Simulation summary

r2SCAN predicts that ZrAu₅ (P6̄2m) has a minimum Au–Au interatomic distance of 2.84 Å and a minimum Zr–Au interatomic distance of 2.90 Å.
r²SCAN+rVV10 predicts that La3Ag3Sb4 (I-43d) has a minimum Ag–Sb interatomic distance of 2.84 Å and a minimum La–Ag interatomic distance of 3.12 Å.
r2SCAN gives Y₂NiIrB₂N₂ (P4̄m2) a minimum B–N interatomic distance of 1.49 Å, a minimum Ir–B interatomic distance of 2.15 Å, a minimum Ni–B interatomic distance of 2.15 Å and a minimum Y–N interatomic distance of 2.32 Å.
r2SCAN predicts that CaAuIn₃ (P2₁/m) has a minimum Au–In interatomic distance of 2.69 Å and a minimum Ca–Au interatomic distance of 3.12 Å.
r²SCAN+rVV10 predicts that C₁₂H₁₄N₂O (P2₁) has a minimum H–O interatomic distance of 0.99 Å, a minimum C–H interatomic distance of 1.08 Å, a minimum C–N interatomic distance of 1.32 Å and a minimum C–C interatomic distance of 1.37 Å.
r2SCAN predicts that Ba₃SrSi₂O₈ (P3̄m1) has a minimum Si–O interatomic distance of 1.61 Å, a minimum Ba–O interatomic distance of 2.42 Å and a minimum Sr–O interatomic distance of 2.42 Å.
r²SCAN+rVV10 gives Ca₄Sb₂S (I4̄2d) a minimum Ca–S interatomic distance of 2.94 Å and a minimum Ca–Sb interatomic distance of 3.05 Å.
r²SCAN+U+rVV10 predicts that RbKMnI₄ (P2₁/m) has a minimum Mn–I interatomic distance of 2.70 Å, a minimum K–I interatomic distance of 3.51 Å and a minimum Rb–I interatomic distance of 3.61 Å.
r2SCAN gives NaYb2OsO6 (Pmn21) a minimum Os–O interatomic distance of 1.92 Å, a minimum Na–O interatomic distance of 2.14 Å and a minimum Yb–O interatomic distance of 2.20 Å.
r²SCAN+rVV10 gives Sr₆SbP₃ (P2₁/m) a minimum Sr–P interatomic distance of 2.95 Å and a minimum Sr–Sb interatomic distance of 3.38 Å.
r²SCAN+rVV10 predicts that Fr₂MnTe₂S₆ (P3̄c1) has a minimum Te–S interatomic distance of 2.36 Å, a minimum Mn–S interatomic distance of 2.59 Å and a minimum Fr–S interatomic distance of 3.57 Å.
r2SCAN predicts that MoFeB (Pmma) has a minimum B–B interatomic distance of 1.89 Å, a minimum Fe–B interatomic distance of 2.14 Å and a minimum Mo–B interatomic distance of 2.32 Å.
r2SCAN gives SrEuAg₂S₂F₂ (P4mm) a minimum Eu–F interatomic distance of 2.48 Å, a minimum Sr–F interatomic distance of 2.48 Å and a minimum Ag–S interatomic distance of 2.70 Å.
r2SCAN predicts that Nb6Si5 (Ibam) has a minimum Nb–Si interatomic distance of 2.48 Å and a minimum Si–Si interatomic distance of 2.50 Å.
r2SCAN gives MnRhGe (Pnma) a minimum Rh–Ge interatomic distance of 2.42 Å and a minimum Mn–Ge interatomic distance of 2.70 Å.
r2SCAN predicts that Pd₄Zn₃ (R3̄) has a minimum Pd–Zn interatomic distance of 2.59 Å and a minimum Pd–Pd interatomic distance of 2.65 Å.
r²SCAN+U predicts that LiNiIrO₄ (Imma) has a minimum Ir–O interatomic distance of 1.92 Å, a minimum Li–O interatomic distance of 1.99 Å and a minimum Ni–O interatomic distance of 2.02 Å.
r2SCAN gives KPb₂F₅ (Cmcm) a minimum Pb–F interatomic distance of 2.39 Å and a minimum K–F interatomic distance of 2.57 Å.
r2SCAN predicts that Be3(PO4)2 (C2/c) has a minimum P–O interatomic distance of 1.51 Å and a minimum Be–O interatomic distance of 1.56 Å.
r2SCAN predicts that dimagnesium diborate (P2₁/c) has a minimum B–O interatomic distance of 1.34 Å and a minimum Mg–O interatomic distance of 1.98 Å.
r²SCAN+rVV10 gives ZrSn₃F₁₀ (Cmcm) a minimum Zr–F interatomic distance of 2.00 Å and a minimum Sn–F interatomic distance of 2.28 Å.
r²SCAN+rVV10 predicts that Pb₂CdO₂BrCl (Cm) has a minimum Cd–O interatomic distance of 2.15 Å, a minimum Pb–O interatomic distance of 2.29 Å, a minimum Cd–Cl interatomic distance of 2.72 Å and a minimum Cd–Br interatomic distance of 2.87 Å.
r²SCAN+rVV10 gives K₃Y₃PuSe₈ (R3̄m) a minimum Pu–Se interatomic distance of 2.84 Å, a minimum Y–Se interatomic distance of 2.86 Å and a minimum K–Se interatomic distance of 3.27 Å.
r²SCAN+U gives Bi₂VO₅ (Ama2) a minimum V–O interatomic distance of 1.63 Å and a minimum Bi–O interatomic distance of 2.17 Å.